First-principles data

V₅NiIr₄ (space group P4/mmm) by DFT (r2SCAN) => hydrostatic bulk modulus 248 GPa
Rb₂NaAl₆F₂₁ (space group C2) by DFT (r2SCAN) => hydrostatic bulk modulus 48.4 GPa